Simulation summary

1. Sc2Ge2O7 in P21/m: r²SCAN unit cell volume (22 atoms) 263.6 Å³, volume per atom 11.98 Å³
2. RbPaF6 in Cmme: r²SCAN+rVV10 unit cell volume (32 atoms) 590.1 Å³
3. VPt2Sb3 in Pm: r²SCAN+rVV10 unit cell volume (Z = 12) 1518 Å³
4. NbWMo2Si8 in P4/mmm: HSE unit cell volume 162.8 Å³, number of formula units Z 1